{"compound": "Ca2LaIr", "space_group": "Amm2", "method": "r2SCAN+rVV10", "states at Fermi level with spin-orbit coupling [per eV per atom]": 0.49, "cohesive energy with spin-orbit coupling [eV/atom]": 4.17}